FeGe2 (space group No. 136) | r2SCAN meta-GGA | unit cell volume (Z = 2) 98.40 Å³ | volume per atom 16.40 Å³
In5Sb3As2 (space group No. 119) | PET-OMat-S (machine-learned potential) | unit cell volume (20 atoms) 673.9 Å³
Zn3O2S (space group No. 26) | r²SCAN+rVV10 | unit cell volume 332.4 Å³ | number of formula units Z 4 | volume per atom 13.85 Å³
IrPt3Rh4 (space group No. 166) | r²SCAN+SOC | unit cell volume (hexagonal axes, 24 atoms) 345.0 Å³
Pt4Bi3SbSe4 (space group No. 8) | GGA-PBEsol | unit cell volume 551.3 Å³ | number of formula units Z 2 | volume per atom 22.97 Å³
CdZn3S2Se2 (space group No. 160) | r2SCAN meta-GGA | unit cell volume (hexagonal axes, 24 atoms) 541.0 Å³
SrCoGe2O6 (space group C2/c) | r²SCAN+U | unit cell volume 505.6 Å³ | number of atoms in the cell 40
MgCd4S5 (space group No. 82) | r2SCAN meta-GGA | unit cell volume 497.5 Å³ | number of formula units Z 2